DFT results

- tetragonal Sr-Zn-In compound Sr4ZnIn (P4/mmm), neutral missing Sr atom (4-fold site), pure-element reservoirs, 24-atom supercell: r2SCAN+D3(BJ)-ATM+SOC (remark: doubtful: it includes the strain energy of another functional's geometry) defect formation enthalpy ΔHf 1.6 eV